First-principles data

At the r2SCAN meta-GGA level, CuIn2Se4 (I-4) shows a net magnetic moment of 0.00 μB per formula unit.